Computed values

AgGaTe2 (silver gallium telluride) [No. 122] was studied in HSEsol, where its unit cell volume equals 474.7 Å³ and its number of atoms in the cell equals 16.